Computed values

PdSi<sub>6</sub> (No. 63)
functional: DFT (r2SCAN)
magnetic moment: 0.00 μB per formula unit

TiIn<sub>3</sub>N<sub>4</sub> (No. 221)
functional: DFT-PBE
remark: another spin order may be lower
magnetic moment: 0.92 μB per formula unit

CuIrTe<sub>2</sub> (No. 160)
functional: optB86b-vdW
magnetic moment: 0.00 μB per formula unit

MnPt2Sn4 (R-3m)
functional: hybrid DFT (HSE06)
remark: other calculations of this phase find no net moment
magnetic moment: 4.13 μB per formula unit